Simulation summary

At the r²SCAN level, BaGa2As2O7 (space group R32, #155) shows an atomic volume of 17.3 A^3/atom.
At the HSE06 with spin-orbit coupling level, Tl4PbO3 (space group Cm) shows a CB-edge spin splitting Δ_c from HSE06 of 3 meV, a HSE06 k-linear spin-splitting coefficient at the CBM of 0.32 eV Å, a HSE06 Rashba fraction of the CBM spin texture of 50 %, a fraction of the CBM spin texture along a single axis (HSE06) of 96 %, an overall uniaxial spin fraction at the conduction band minimum in HSE06 of 85 % and a valley splitting at the valence band maximum (HSE06) of 0.000 meV.
According to r²SCAN, CrNpOS2 (space group C2/m, #12) has a total magnetic moment per atom of 0.80 Bohr magnetons per atom.
At the r²SCAN level, Ba7Ru4O15Cl2 (space group R-3m, #166) shows a stiffness matrix element C11 of 133 GPa, a stiffness matrix element C12 of 46.3 GPa, a stiffness matrix element C13 of 37.8 GPa, a stiffness matrix element C33 of 114 GPa, a stiffness matrix element C44 of 15.7 GPa and a stiffness matrix element C14 of 2.0 GPa.
According to GGA-PBEsol, Au3VTe4 (space group P-43m, #215) (remark: without LO-TO splitting) has an ω_max(Γ) of 241 cm⁻¹.
According to r²SCAN, SrRu2P2 (space group I4/mmm) has a largest phonon frequency in the Brillouin zone of 409 cm⁻¹, an average phonon frequency of 229 cm⁻¹, a Debye temp. (from avg. phonon frequency) of 440 K, a largest gap in the vibrational density of states (VDOS) of 77 cm⁻¹, a ZPVE of 42.6 meV per atom and a constant-volume specific heat (Cv, 298 K) of 0.314 J/(g K).
According to r²SCAN, CaAu (space group Pnma, #62) has a 400–700 nm absorption cross section per volume of a sphere in water in the small-particle limit of 34 μm²/μm³ and a 700–1350 nm absorption cross section per volume of a sphere in water in the small-particle limit of 5.5 μm²/μm³.
At the r²SCAN level, NaCuCoSe2 (space group P3m1, #156) shows an energy gain of the lowest magnetic state found (collinear or noncollinear) over the trial's own order of 0.0 meV per magnetic atom, a noncollinear stabilization energy with the crystal structure held fixed of 0.0 meV per magnetic atom, an energy lowering from the most stable collinear to a non-collinear spin structure of 0.0 meV per magnetic atom, an energy gain of noncoplanar order over the lowest coplanar or collinear state of 0.0 meV per magnetic atom, an energy gain of the most stable spin configuration, collinear or otherwise, over ferromagnetic alignment of 70 meV per magnetic atom and a magnetisation with non-collinear order allowed of 0.00 T.
At the r²SCAN level, Ga substituting for B (GaB) (site 1 of 3) in BaYB12 (space group P4/mmm, #123) (site fraction 1/24) shows an a-axis length of 4.201 angstrom, a unit-cell edge length c of 8.635 angstrom, an average distance from the dopant site to its 5 nearest neighbors of 2.043 angstrom and a relative change in volume per atom of 4.899 %.
At the GGA-PBEsol level, γ′-TiCo3 (+0.75% [111] uniaxial strain) shows an average band velocity magnitude at E_F of 2.299 10⁵ m/s, a highest spin magnetic moment among all atomic sites of 0.986 μB, an E_strained − E_unstrained of 0.483 meV per atom and a uniaxial stress (+ tensile, − compressive) of 2.317 GPa.
At the r2SCAN+rVV10 level, Sr2GaSnP (space group P21/m) shows an E_F-referenced center of mass of the occupied Sn 5p partial DOS of -1.74 eV, a P 3p PDOS per atom integrated over occupied states of 4.5 and an E_F-referenced center of mass of the occupied P 3p partial DOS of -2.28 eV.
According to r2SCAN with HSE06 band edges, Cu on GaP(110) (remark: this method failed a lab check: a barrier's change between two contacts on one III–V crystal; this method failed a lab check: a barrier's change between two nitrides or other such compounds on Si or Ge) has a barrier height Φ_Bn of 1.23 eV and a barrier height Φ_Bp of 1.00 eV. Experimentally, Cu on GaP has a Schottky barrier for electrons of 1.2 eV (298 K, chemically prepared surface, photoresponse).